r²SCAN+U with independent particles and HSE06's gap, at long wavelengths run on TiNbO4 (I41md), gap: HSE06, wavelength: 589, thickness: 500 finished: zero-frequency IPA refractive index n(0) = 2.46, zero-frequency birefringence at the independent-particle level = 0.316
r²SCAN+U with independent particles and HSE06's gap, at long wavelengths run on Fe9O10 (P-1), gap: HSE06, wavelength: 589, thickness: 500 finished: zero-frequency IPA refractive index n(0) = 2.31, zero-frequency birefringence at the independent-particle level = 0.187